1. Zr4Mn3Rh in Pmmm: r²SCAN magnetisation μ0M 0.55 T, Fermi-level spin polarization -47 %
2. C16H12BrN in C2: r²SCAN+rVV10 energy above hull (E_hull) 270 meV/atom, E_coh per atom 5.19 eV per atom, mass per unit volume 1.60 g/cm3
3. U2O(PO4)2 in Cmce: r²SCAN+U theoretical bandgap 2.08 eV
4. Pd6NiHf in P4/mmm: r²SCAN V/N 15.0 A^3/atom
5. cubic ScAs (100) deposited on CrB-type NiB (010): r²SCAN+rVV10 ideal work of separation 1.59 J/m^2, shortest interatomic distance across the interface 2.36 Å, work function difference (ScAs minus NiB) -0.835 eV
6. Sn2Sr6NSe in Fm-3m: r²SCAN+rVV10 real part of the relative permittivity at 633 nm 12, ε″(633 nm) 5.0
7. Mo2CeO8 in P-3m1: r²SCAN+rVV10 energy above hull (E_hull) 52 meV/atom, E_coh per atom 6.06 eV per atom, mass per unit volume 4.62 g/cm3
8. NpRb2Cs3O6 in C2/m: r²SCAN theoretical direct band gap 1.54 eV, theoretical band gap in the presence of spin-orbit coupling 1.23 eV
9. Sr2Fe3O3S2 in Pbam: r²SCAN Curie–Weiss θ -452 K
10. Al4AuCu3 in P4/mmm, lattice fixed to that of Rh3AuAl4: GGA-PBEsol theoretical bandgap 0.00 eV
11. Ta4N5 in I4/m: r²SCAN modulus of rigidity 182 GPa, Young's modulus 457 GPa, ν 0.26, mass per unit volume 13.1 g/cm3, bulk modulus −V(∂P/∂V) 311 GPa, elastic anisotropy index Aᵁ 0.52
12. Li4O in P2_1/m: r²SCAN mass per unit volume 1.06 g/cm3, formation energy with respect to competing phases 24 meV/atom, E_coh per atom 3.00 eV per atom, N(EF) 0.20 per eV per atom
13. GaCuTe2 in Pm: r²SCAN+D3(BJ) V/N 25.9 A^3/atom
14. NbTiS4 in P2/m: r²SCAN+rVV10 C44 6.0 GPa, C55 5.2 GPa, C66 63.7 GPa, C15 0.8 GPa, C25 -0.7 GPa, C35 0.1 GPa
15. Al2CoZr3Hf3 in P-62m: r²SCAN site-projected magnetic moment of Zr 0.03 μB, site-projected magnetic moment of Co 0.07 μB
16. Al2O3 glass, point defect Ca(Al), site average: HSE (remark: this method failed its lab check; a learned potential made the glass; the carrier often lies away from the defect) (-1/0) CTL above the VBM 1.30 eV, (-1/0) CTL below the CBM 4.16 eV